Calculated properties

[r²SCAN+rVV10] monolayer TiS3 on As(01-12): energy per unit area to separate the interface into unrelaxed slabs = 0.381 J m-2, vertical distance between the monolayer and the surface = 3.329 angstrom, contact work function = 4.646 eV, vacuum-level shift ΔE_vac upon sheet adsorption = 0.372 eV
[r²SCAN+rVV10] monolayer WS2 on TiN(100): energy per unit area to separate the interface into unrelaxed slabs = 0.620 J m-2, vertical distance between the monolayer and the surface = 2.99 angstrom, contact work function = 2.89 eV, vacuum-level shift ΔE_vac upon sheet adsorption = 1.09 eV
[r²SCAN+rVV10] single-layer arsenene supported on Ru(10-11) (remark: the sheet didn't stay whole): energy per unit area to separate the interface into unrelaxed slabs = 3.38 J m-2, vertical distance between the monolayer and the surface = 1.89 angstrom, contact work function = 5.05 eV, vacuum-level shift ΔE_vac upon sheet adsorption = -0.578 eV
[r²SCAN+rVV10] monolayer SnS on Ag(110): energy per unit area to separate the interface into unrelaxed slabs = 0.884 J m-2, vertical distance between the monolayer and the surface = 2.31 angstrom, contact work function = 4.18 eV, vacuum-level shift ΔE_vac upon sheet adsorption = -0.278 eV